First-principles data

Al4N2PAs [No. 160] by hybrid DFT (HSE06) => unit cell volume (hexagonal axes) 370.4 Å³, number of atoms in the cell 24
Cs3OI [No. 194] by DFT (r2SCAN) => unit cell volume (Z = 2) 412.8 Å³
orthorhombic iridium monosilicide by hybrid DFT (HSE06) => volume of the unit cell 111.1 Å³, number of atoms in the cell 8
MgScIrCu [No. 216] by BEEF-vdW => conventional cell volume (Z = 4) 262.5 Å³
FeZnAl [No. 42] by DFT-PBEsol => volume of the unit cell 148.5 Å³, number of atoms in the cell 12
C14H18N2OS [No. 2] by r²SCAN+rVV10 => unit-cell volume 681.8 Å³, number of atoms in the cell 72
Pb2PtI6 [P21/c] by r²SCAN+rVV10 => cell volume (18 atoms) 642.8 Å³
In5As2PSO2 [No. 25] by MACE-MPA-0+D3(BJ) (machine-learned potential) => cell volume (Z = 1) 281.2 Å³
K2TlTaSe4 [No. 121] by B3PW91 => cell volume (Z = 2) 537.2 Å³
RuNiCuAl3 [No. 63] by DFT (LDA) => conventional cell volume (Z = 4) 301.0 Å³, volume per atom 12.54 Å³
Mo2AsB [No. 187] by PBEsol+SOC => cell volume V (Z = 1) 53.02 Å³
hcp gold [No. 194] by optB88-vdW => volume of the conventional unit cell 36.10 Å³, number of atoms in the cell 2